First-principles data

We ran r2SCAN+rVV10 on amorphous As22Se78 (remark: a learned potential made the glass) and found that its vibrational entropy at 300 K is 5.22 k_B per atom and its zero-point energy is 25.2 meV/atom.
When amorphous Fe74B15Hf11 is calculated with DFT (r2SCAN) (remark: a learned potential made the glass), the vibrational entropy at 300 K is 3.32 k_B per atom and the zero-point energy is 43.6 meV/atom.
When B59N30H11 glass (1.821 g/cm3) is calculated with r2SCAN+rVV10 (remark: a learned potential made the glass), the vibrational entropy at 300 K is 0.896 k_B per atom and the zero-point energy is 151 meV/atom.
We ran r2SCAN+rVV10 on 75.3HfO2·17.6Lu2O3·7.1TiO2 glass (remark: a learned potential made the glass) and found that its vibrational entropy at 300 K is 2.54 k_B per atom and its zero-point energy is 65.3 meV/atom.
When 42HfO2·58TeO2 glass is calculated with r2SCAN+rVV10 (remark: a learned potential made the glass), the vibrational entropy at 300 K is 2.73 k_B per atom and the zero-point energy is 64.4 meV/atom.
When glassy Co34Fe29Ta13B24 is calculated with DFT (r2SCAN) (remark: a learned potential made the glass), the vibrational entropy at 300 K is 3.05 k_B per atom and the zero-point energy is 49.8 meV/atom.
We ran r2SCAN+rVV10 on amorphous La80Ti20 oxide (remark: a learned potential made the glass) and found that its vibrational entropy at 300 K is 2.99 k_B per atom and its zero-point energy is 53.9 meV/atom.
When amorphous Si50Ti25La16Sr9 oxide is calculated with r2SCAN+rVV10 (remark: a learned potential made the glass), the vibrational entropy at 300 K is 2.12 k_B per atom and the zero-point energy is 85.4 meV/atom.